Simulation summary

With r2SCAN with HSE06 band edges, we obtain for V_Nb in monoclinic indium niobate (remark: further charges may be stable) a unpaired electrons (charge +3) of 4, a unpaired electrons (charge 0) of 1, a unpaired electrons (charge -1) of 0.00, a unpaired electrons (charge -4) of 1 and a unpaired electrons (charge -5) of 0.00.
Calculations on the (21-30) surface of LiCu2Sn in P63/mmc with r2SCAN meta-GGA yield a surface energy of 0.97 J/m².
Calculations on Sc₄Hf₃O₁₂ in P1̄, No. 2 with r2SCAN meta-GGA yield an electron mass (at 17° from [10−1]) of 2.4 m_e, an electron mass (at 22° from [1−10]) of 3.0 m_e and an electron mass (at 26° from [111]) of 6.1 m_e.
Calculations on the (100) surface plane of Mg₂CdSeS₂ in Cmc2₁, No. 36 (CdSe-terminated, with MgS beneath and, on the other side, MgS-terminated, with MgS beneath) with r2SCAN+rVV10 yield a mean surface energy of 0.58 J/m², a filled surface states above valence top of 0.23 eV and a mean tensile surface stress averaged over directions of 0.3 N/m.